First-principles data

Formula	Symmetry	Functional	Monolayer electron affinity [eV]	Geometric thickness of one layer (without vdW radii) [angstrom]	Stacking period per layer in the parent crystal [angstrom]	d_min (interlayer, atom to atom) [angstrom]
MoCoTeO6	P2_12_12	r²SCAN+U+rVV10	4.73	7.50	8.76	2.86
PdPtSe4	P2/m	r²SCAN+rVV10	4.96	2.66	5.01	3.19